tetragonal FeCoRh6 (space group P4/mmm, tetragonal) by r2SCAN meta-GGA → net spin moment 1.01 μB/atom
double perovskite cesium sodium iron chloride (space group Fm-3m, cubic) by HSEsol (remark: in its own antiferromagnetic order) → net spin moment 0.00 μB/atom